Simulation summary

Calculations on Sr3AsBr3 (space group Pm-3m, cubic) with HSE06 yield a cell volume V (Z = 1) of 245.9 Å³.
Calculations on MgZnSi2P4 (space group Cm) with HSE06 yield a unit-cell volume (16 atoms) of 320.9 Å³ and a volume per atom of 20.05 Å³.
With GFN1-xTB (tight binding), we obtain for Ga3Al2As4Sb (space group R3m, rhombohedral) a volume of the conventional unit cell (hexagonal axes) of 718.7 Å³ and a number of atoms in the cell of 30.
Calculations on KLaCu2As2 (space group P-3m1, trigonal) with r2SCAN yield a cell volume V of 139.1 Å³ and a number of atoms in the cell of 6.